Simulation summary

According to optB86b-vdW, Cu5InTe (P4/mmm) has a unit cell volume (7 atoms) of 112.2 Å³ and a volume per atom of 16.03 Å³.
At the r²SCAN level, Ag1 As1 Cu2 Se4 (#31) shows a unit cell volume (16 atoms) of 364.2 Å³.
At the LDA level, GaN (gallium(III) nitride) shows a unit cell volume (4 atoms) of 44.89 Å³.
At the EAM (force field) level, Al1 Cu1 Pt1 Zr1 (#216) shows a unit cell volume of 268.2 Å³ and a number of formula units Z of 4.